Computed values

Calculations on P-3m1 SnS2(0001) on Fm-3m ZrO2(111) with r2SCAN+rVV10 yield a work of separation of 0.451 J/m², a shortest distance across of 3.23 Å and an interface dipole of -0.464 eV. With r2SCAN+rVV10, we obtain for C10H8Br2Cl2CuN2 [P21/c] a hole mass (along b) of 14 m_e. Calculations on Sr5Pd3 [No. 140] with r2SCAN yield a width of hyperbolic range of 0.00 eV and a mean interband ε2 from 800 to 2500 nm of 26. Calculations on C12H18BaN8O10 [C2] with r2SCAN+rVV10 and r2SCAN yield an electron Frohlich coupling of 12.2 and a mean longitudinal polar phonon of 35 meV. Calculations on CuC5N2H5I(121) [No. 2] (I termination above H and 2 H, from the bulk band edges) with HSE06 yield a surface ionization energy of 5.74 eV. Calculations on Li2SnSSe2 [No. 44] with PBEsol yield a lowest optical phonon at the zone centre (negative if imaginary) of 36.41 cm⁻¹. Calculations on Sc3Rh4Al [No. 166] with r2SCAN yield a formation energy of -1.10 eV/atom. Calculations on Na2LiHgF6 [No. 1] with r2SCAN yield an other spins edge below the valence band top of 0.20 eV and an other spins edge above the conduction band bottom of 3.70 eV. With r2SCAN+rVV10, we obtain for WMo3Te2Se6 [P-6m2] (at 300 K) a median speed (heat carriers along the worst direction) of 1.2 km/s and a median lifetime (heat carriers along the worst direction) of 110 ps. Calculations on Li2Ac3Tl4 [C2/m] with r2SCAN yield a net spin moment (with spin-orbit coupling) of 0.69 μB per formula unit. With LDA, we obtain for LaHgBiO [No. 129] a volume of 22.9 Å³/atom. With r2SCAN with HSE06 band edges, we obtain for the H_i defect in stannite copper cadmium tin sulfide [No. 121] (Δμ at the growth limit of lowest defect ΔHf) a formation energy with Fermi level in mid gap of 1.38 eV. With r2SCAN, we obtain for La3HfN4 [Pmn21] an electrons per atom (filled shells, La 5d) of 1.5, a band centre from the Fermi level (filled shells, La 5d) of -3.62 eV, an electrons per atom (filled shells, La 4f) of 0.2, a band centre from the Fermi level (filled shells, La 4f) of -3.15 eV, an electrons per atom (filled shells, Hf 5d) of 2.1 and a band centre from the Fermi level (filled shells, Hf 5d) of -4.05 eV. Calculations on the neutral Al_Co defect (site 4 of 4) in TiNbCo8Al2 [No. 156] (36-atom supercell) with r2SCAN (remark: doubtful) yield a mean outward shift of the defect site's first shell of neighbours of 0.027 Å and a largest shift of a host atom of 0.086 Å. With r2SCANh, we obtain for CdP2Se3 [No. 143] a theoretical band gap of 2.28 eV. Calculations on kesterite Ag2ZnGeS4 (temperature: 300, mass of: Ag, mass: 63.5) with Boltzmann equation in r2SCAN, with Ag's mass set to 63.5 yield a share of the lattice thermal conductivity that is tunnelling between modes at 300 K by the Boltzmann equation in r2SCAN, with one element's mass changed of 15.70 %, a share of the heat-carrying phonons' scattering that is by four-phonon collisions at 300 K by the Boltzmann equation in r2SCAN, with one element's mass changed of 32.1 %, a free path beyond which half of the heat is carried at 300 K by the Boltzmann equation in r2SCAN, with one element's mass changed of 10.3 nm, a lattice thermal conductivity along a at 300 K by the Boltzmann equation in r2SCAN, with one element's mass changed of 1.02 W/(m K), a lattice thermal conductivity along b at 300 K by the Boltzmann equation in r2SCAN, with one element's mass changed of 1.02 W/(m K) and a lattice thermal conductivity along c at 300 K by the Boltzmann equation in r2SCAN, with one element's mass changed of 0.90 W/(m K). Calculations on a-Al–Ti–Zr–Bi–O (19.3 at.% Al, 9.6 at.% Ti, 4.8 at.% Zr, 3.3 at.% Bi and 62.9 at.% O) with r2SCAN+rVV10 (remark: a learned potential made the glass) yield a density of 4.433 g/cm³, a Young's modulus of 125.691 GPa, a mean coordination of the cations of 5.291, a mean bond length of 1.951 Å and a formation energy of -3.150 eV/atom. Calculations on SrZr3N4 [No. 166] with r2SCAN (remark: metallic, and in good metals electrons carry most of the heat) yield a bulk over shear modulus of 1.46, a longitudinal sound speed of 7.74 km/s, a transverse sound speed of 4.64 km/s, a mean sound speed of 5.13 km/s, a Debye temperature of 646 K and a minimum lattice thermal conductivity of 1.7 W/(m K). With r2SCAN, we obtain for SrSnWO6 [No. 163] a mean Bader basin volume (Sr) of 17.9 Å³, a mean Bader basin volume (Sn) of 10.0 Å³, a mean Bader basin volume (W) of 8.7 Å³ and a mean Bader basin volume (O) of 15.6 Å³. Calculations on the Fe_Sn defect in Sn2Si3C2Ge3 [No. 5] (1/6 substitution) with r2SCAN yield a lattice constant a of 11.21 Å, a lattice constant b of 5.229 Å, a lattice constant c of 8.196 Å, a mean distance from the doped site to its nearest neighbour of 2.028 Å and a change in volume per atom of -2.589 %. Calculations on RbHoSnTe3 [P21/m] with r2SCAN+rVV10 shifted to the HSE06 gap yield a refractive index at long wavelengths of 2.89, an electronic permittivity of 8.37, a refractive index at 589 nm of 3.06, a birefringence at long wavelengths of 0.587, a birefringence at 589 nm of 0.541 and an onset of direct absorption at 1 per μm of 1.45 eV. Calculations on La4PdO7 [No. 12] with r2SCAN yield a mean Bader basin volume (La) of 18.3 Å³, a mean Bader basin volume (Pd) of 17.2 Å³ and a mean Bader basin volume (O) of 13.6 Å³. Calculations on TaW4Nb [No. 164] with HSE06 yield a formation energy of -0.07 eV/atom. With r2SCAN+U, we obtain for h-yttrium manganite [No. 185] a rms displacement along one axis at 298 K (Y) of 0.063 Å, a rms displacement along one axis at 298 K (Mn) of 0.069 Å and a rms displacement along one axis at 298 K (O) of 0.072 Å. Calculations on Ca3PBrCl2 [No. 123] with PBEsol yield a shear modulus (Hill average) of 27.66 GPa, a Young's modulus (Hill average) of 68.21 GPa, an elastic constant C11 of 98.84 GPa, an elastic constant C12 of 12.13 GPa and an elastic constant C13 of 13.91 GPa. With r2SCAN+rVV10, we obtain for BaZnSn2F8 [No. 2] a shear modulus of 12.5 GPa, a Young's modulus of 33.3 GPa, a Poisson ratio of 0.34, a density of 5.35 g/cm³, a hydrostatic bulk modulus of 33.3 GPa and a universal anisotropy index of 5.5. Calculations on Ag2MnGaSe4 [C2] with r2SCAN yield a net magnetic moment of 0.50 μB/atom. With r2SCAN, we obtain for BaAu2Sn [No. 166] a permittivity at 633 nm (ε1) of -4.2 and a permittivity at 633 nm (ε2) of 5.8. Calculations on MnSb2F12 [No. 2] with r2SCAN+U+rVV10 yield a hole mass (along a) of 13 m_e. Calculations on BaRh [Cmcm] with r2SCAN yield a mean Bader charge (Ba) of 1.12 e and a mean Bader charge (Rh) of -1.12 e. Calculations on K2Be2PAs [No. 187] with PET-OMat-S (machine-learned potential) (remark: without LO-TO splitting) yield a highest zone-center phonon frequency of 572 cm-1. With r2SCAN+U, we obtain for double perovskite Nd2CoMnO6(010) (O termination above O and Nd) a surface energy of 1.49 J/m2.